Calculated properties

SnTe3 (P4/nmm) / r²SCAN+rVV10 / E_above_hull: 55 meV per atom / cohesive energy (E_coh): 2.84 eV per atom / N(E_F): 0.45 per eV per atom / unrenormalized Sommerfeld coefficient γ_0: 4.20 mJ/(mol K²) / density ρ: 6.58 g/cm3 / ΔH_f (incl. SOC): -0.091 eV per atom